First-principles data

| formula | symmetry | theory | result |
|---|---|---|---|
| LiGeCl3 | R-3 | r2SCAN meta-GGA | average volume per atom 26 Å^3/atom |
| PtSbTe | P213 | anisotropic Eliashberg theory in PBEsol | anisotropic Eliashberg Tc 1.5 K |